hexagonal GaYO3 [P6_3cm, no. 185], Ba substituting for Y (Ba(Y)) (site 1 of 2), substituted fraction x = 1/6 | WC | net spin moment of the cell: 1 μB | largest spin moment on one atom: 0.228 μB
Mg (10-10) (P6_3/mmc) on top of Cu3Al (001) (Pmmn) | r²SCAN+rVV10 | work of separation: 2.22 J/m² | shortest distance across: 2.51 Å | contact potential: -1.14 eV
SeS2 [C2, no. 5] | r²SCAN+rVV10 | electron density of states mass: 2.9 m_e | effective density of conduction states at 300 K: 1.2e+20 per cm³ | distance to the next conduction band: 0.32 eV | hole mass: 0.87 m_e | hole density of states mass: 1.5 m_e | effective density of valence states at 300 K: 4.5e+19 per cm³
Al2ScGe [I4/mmm, no. 139] | r2SCAN | mean Bader basin volume (Sc): 11.2 Å³ | mean Bader basin volume (Al): 17.5 Å³ | mean Bader basin volume (Ge): 23.2 Å³